DFT results

1L bismuth oxyiodide/magnesium(10-10) interface
functional: r2SCAN+rVV10 with HSE06 band edges
remark: this method failed a lab check: a barrier's change between two contacts, against spectra
hole barrier: 2.769 eV

crystalline MoWN2 on amorphous HfSiO4
functional: r2SCAN with HSE06 band edges
remark: a learned potential made the glass; doubtful
hole barrier: 4.061 eV